At the r²SCAN+rVV10 with HSE06 band edges level, sulfur on the tungsten site in rhombohedral WS2 (under the most favorable growth conditions for the defect) shows a formation energy E_f of the defect with charge +1 for a Fermi level at the top of the valence band of 3.52 eV, a formation energy E_f of the defect with charge 0 for a Fermi level at the top of the valence band of 3.28 eV, a formation energy E_f of the defect with charge -1 for a Fermi level at the top of the valence band of 4.03 eV, a formation energy E_f of the defect with charge -2 for a Fermi level at the top of the valence band of 5.33 eV and a formation energy E_f of the defect with charge -3 for a Fermi level at the top of the valence band of 7.61 eV.
At the r²SCAN+SOC level, WNbV2C3 in R3m, no. 160 shows a calculated bandgap energy of 0.00 eV.
According to r²SCAN, CaMgPdGe2 in I-4m2, no. 119 has an absorptive part of the interband relative permittivity at 0.5 eV of 17, an absorptive part of the interband relative permittivity at 0.75 eV of 30, an absorptive part of the interband relative permittivity at 1 eV of 27, an absorptive part of the interband relative permittivity at 1.25 eV of 15, an absorptive part of the interband relative permittivity at 1.5 eV of 11 and an absorptive part of the interband relative permittivity at 2 eV of 15.
At the r²SCAN+rVV10 with HSE06 band edges level, a Pmn2_1 Cu2ZnSiS4 (010)/R-3m CdCN2 (11-20) heterostructure shows a valence-band edge of Cu2ZnSiS4 above that of CdCN2 of 0.701 eV and a conduction-band edge of Cu2ZnSiS4 above that of CdCN2 of -0.196 eV.
According to r²SCAN + SOC, V5Ge3 in P6_3/mcm, no. 193 has a spin magnetisation of 0.17 T.
At the r²SCAN+rVV10 level, Os-189 Moessbauer spectrometry of TlCu2OsCl8 in P-1, no. 2 shows an Os IS (vs. 189Ir source) of 0.91 mm/s.
According to r²SCAN+rVV10, BiSb2 in P-3m1 has a calculated fundamental gap including spin–orbit effects of 0.00 eV.
According to HSE06+BSE, BTe in Fmm2, no. 42 has a binding energy of the first direct exciton of 0.256 eV and a refractive index at 589 nm including excitonic effects of 3.210.